Calculated properties

At the DFT-r2SCAN level, amorphous Si11Se89 (remark: a learned potential made the glass) shows a static dielectric constant ε$_0$ of 7.303.

At the DFT-r2SCAN level, a-(SiO$_2$)$_{0.536}$(SrO)$_{0.32}$(TiO$_2$)$_{0.113}$(B$_2$O$_3$)$_{0.031}$ (remark: a learned potential made the glass) shows a static dielectric constant ε$_0$ of 8.070.